Q: What does r2SCAN give for TbPtP (space group No. 187)?
A: The C11 is 250 GPa, the C12 is 157 GPa, the C13 is 85.0 GPa, the C33 is 162 GPa and the C44 is 57.1 GPa.

Task: estimate the r2SCAN+rVV10 result for Cs₂HgI₂F₂ (space group No. 139).
Answer: C11 36.4 GPa, C12 27.0 GPa, C13 5.2 GPa, C33 37.8 GPa, C44 2.0 GPa and C66 24.4 GPa

Q: What does r2SCAN give for Co₂Ru₂Ir₅ (space group No. 2)?
A: The C11 is 592 GPa, the C12 is 192 GPa, the C13 is 151 GPa, the C22 is 603 GPa, the C23 is 164 GPa and the C33 is 620 GPa.

Task: estimate the r2SCAN result for YbPtIn₄ (space group No. 63).
Answer: C44 28.1 GPa, C55 45.7 GPa and C66 24.1 GPa

Task: estimate the r2SCAN result for Co₅RhIr₄ (space group No. 2).
Answer: C24 -27.3 GPa, C25 26.7 GPa, C26 37.0 GPa, C34 6.1 GPa, C35 -57.7 GPa and C36 14.9 GPa

Task: estimate the r2SCAN result for Ca₂NiRh₃ (space group No. 166).
Answer: C11 215 GPa, C12 106 GPa, C13 78.1 GPa, C33 208 GPa, C44 49.8 GPa and C14 7.6 GPa

Task: estimate the r2SCAN+U result for CrV2O5 (space group Cc).
Answer: C46 -9.3 GPa

Q: What does r2SCAN give for Sc₃Rh₂Ir (space group No. 164)?
A: The C11 is 249 GPa, the C12 is 116 GPa, the C13 is 115 GPa, the C33 is 251 GPa, the C44 is 65.5 GPa and the C14 is -0.5 GPa.

Task: estimate the r2SCAN+U result for Sr₂YAlCr₂O₇ (space group No. 46).
Answer: C44 95.9 GPa, C55 53.9 GPa and C66 55.5 GPa

Q: What does PBEsol+U give for LiEuPSe₄ (space group No. 40)?
A: The C11 is 61.6 GPa, the C12 is 18.6 GPa, the C13 is 19.3 GPa, the C22 is 53.2 GPa, the C23 is 17.0 GPa and the C33 is 35.0 GPa.

Task: estimate the r2SCAN result for SrFeRhGe₂ (space group No. 119).
Answer: C11 152 GPa, C12 42.7 GPa, C13 54.1 GPa, C33 102 GPa, C44 61.3 GPa and C66 47.7 GPa

Task: estimate the r2SCAN result for CoIr₃ (space group No. 123).
Answer: C11 631 GPa, C12 124 GPa, C13 230 GPa, C33 458 GPa, C44 238 GPa and C66 159 GPa

Q: What does r2SCAN give for MgAl₂S₄ (space group No. 82)?
A: The C11 is 64.4 GPa, the C12 is 29.1 GPa, the C13 is 38.1 GPa, the C33 is 61.8 GPa, the C44 is 37.3 GPa and the C66 is 31.3 GPa.

Q: What does r2SCAN+rVV10 give for CH3LiO3 (space group Pna21)?
A: The C44 is 5.2 GPa, the C55 is 18.3 GPa and the C66 is 4.9 GPa.

Task: estimate the r2SCAN result for MnFe₃Ga (space group No. 11).
Answer: C44 35.4 GPa, C55 72.4 GPa, C66 88.2 GPa, C15 -58.8 GPa, C25 33.7 GPa and C35 21.0 GPa

Q: What does r2SCAN+rVV10 give for Pd₃TiSe₄ (space group No. 215)?
A: The C11 is 55.3 GPa, the C12 is 22.2 GPa and the C44 is 4.5 GPa.

Task: estimate the r2SCAN+U result for La₂MgCoO₆ (space group No. 148).
Answer: C11 253 GPa, C12 127 GPa, C13 110 GPa, C33 297 GPa, C44 76.3 GPa and C14 10.0 GPa

Task: estimate the r2SCAN+rVV10 result for Ca₂GeS₄ (space group No. 62).
Answer: C44 23.4 GPa, C55 22.8 GPa and C66 17.2 GPa

Q: What does r2SCAN+U give for Ba₂CrSnO₆ (space group No. 139)?
A: The C11 is 319 GPa, the C12 is 87.5 GPa, the C13 is 95.0 GPa, the C33 is 283 GPa, the C44 is 115 GPa and the C66 is 98.7 GPa.

Q: What does r2SCAN give for Mg2GaNbN4 (space group Pmn21)?
A: The C11 is 265 GPa, the C12 is 111 GPa, the C13 is 103 GPa, the C22 is 248 GPa, the C23 is 104 GPa and the C33 is 190 GPa.

Q: What does r2SCAN+rVV10 give for Au₂InAsSe₄ (space group No. 1)?
A: The C24 is 22.3 GPa, the C25 is -0.3 GPa, the C26 is -0.7 GPa, the C34 is 7.1 GPa, the C35 is -0.8 GPa and the C36 is 4.0 GPa.

Task: estimate the r2SCAN result for Mg₆GaGe₂ (space group No. 71).
Answer: C11 99.7 GPa, C12 29.0 GPa, C13 26.0 GPa, C22 103 GPa, C23 24.9 GPa and C33 105 GPa

Q: What does r2SCAN give for CoZr₃S₆ (space group No. 148)?
A: The C15 is -9.6 GPa.

Task: estimate the r2SCAN+rVV10 result for GaSbTe₃ (space group No. 11).
Answer: C44 5.6 GPa, C55 11.1 GPa, C66 19.5 GPa, C15 -2.4 GPa, C25 -1.5 GPa and C35 5.7 GPa